1. PbSi₃C₂Ge₂ [#8], at 1.5 GPa: GGA-PBEsol computed band gap 0.00 eV